BaAu₄As₂(100) (space group C2/m, #12), slab thickness = 8.0 Å / DFT-PBEsol / density of states within about 0.2 eV of the Fermi level 0.237 states/eV per atom
NaCl-type LuBi, -1% axial strain in the [001] direction / rev-vdW-DF2 / density of states within about 0.2 eV of the Fermi level 0.149 states/eV per atom / energy relative to the unstrained cell 1.290 meV/atom / uniaxial stress, positive in tension -1.449 GPa
ZnY₂Sc (space group P4/mmm, #123) / MS-B86bl / density of states within about 0.2 eV of the Fermi level 1.391 states/eV per atom / mean Fermi velocity 2.110 10⁵ m/s
HfSeTe (space group C2/m) / r2SCAN+rVV10+SOC / density of states within about 0.2 eV of the Fermi level 0.083 states/eV per atom
PdAg (space group P6̄m2, #187) / DFT-PBEsol / density of states within about 0.2 eV of the Fermi level 0.472 states/eV per atom / mean Fermi velocity 6.797 10⁵ m/s / shear modulus (Hill average) 54.23 GPa / Young's modulus (Hill average) 146.1 GPa / elastic constant C11 247.3 GPa / elastic constant C12 126.1 GPa
BaCaCu (space group P4/nmm, #129), same cell size and shape as BaCaZn / DFT-PBEsol / density of states within about 0.2 eV of the Fermi level 0.983 states/eV per atom / Drude plasma energy (mean over directions) 3.417 eV / Drude plasma energy (in the basal plane) 3.486 eV / Drude plasma energy (along c) 3.273 eV / resistivity times mean free path, ρλ (mean over directions) 17.93 10⁻¹⁶ Ω m² / resistivity times mean free path, ρλ (in the basal plane) 16.67 10⁻¹⁶ Ω m²
TaNi₅Al₄ (space group P4/mmm, #123) / rMGGAC / density of states within about 0.2 eV of the Fermi level 0.529 states/eV per atom
rhombohedral Ni₃C, under biaxial strain of -1% in the (101̄0) plane / DFT-PBEsol / density of states within about 0.2 eV of the Fermi level 0.645 states/eV per atom / energy relative to the unstrained cell 1.526 meV/atom / mean in-plane stress, positive in tension -2.618 GPa